Computed values

[GAM] RuMn₃ (space group Pm3̄m) (remark: doubtful: a missing or small moment may come from starting with too little spin, or none): cell volume = 45.85 Å³, number of formula units Z = 1
[optB88-vdW] MoPt3Si2 (space group P4/mmm): cell volume (Z = 1) = 90.44 Å³
[HSE06] V₃Al₃Si₂B₂O₁₆ (space group P1): cell volume (26 atoms) = 222.6 Å³, volume per atom = 8.560 Å³
[PBEsol] RuPSe (space group P2₁/c): cell volume (12 atoms) = 192.7 Å³
[r2SCAN] FeSi-type AlPt: cell volume (8 atoms) = 116.2 Å³, volume per atom = 14.52 Å³
[r2SCAN] BeSiN₂ (space group I4̄2d): cell volume = 276.2 Å³, number of atoms in the cell = 32
[r2SCAN] PbCuCe (space group P6₃mc): cell volume (6 atoms) = 146.8 Å³
[WC] Cs2TiBr3I3 (space group R3m): cell volume (hexagonal axes) = 1001 Å³, number of atoms in the cell = 27
[PBEsol] Na₃PS₂Se₂ (space group Fmm2): cell volume (Z = 4) = 714.6 Å³
[r2SCAN+SOC] ZnTiMg (space group P4/nmm): cell volume = 105.0 Å³, number of formula units Z = 2
[AM05] CdTiMg₂ (space group P4/mmm) (remark: not the ground state; doubtful): cell volume = 77.35 Å³, number of atoms in the cell = 4, volume per atom = 19.34 Å³
[r2SCAN] CoRb₂Se₂ (space group Ibam): cell volume = 635.8 Å³, number of formula units Z = 4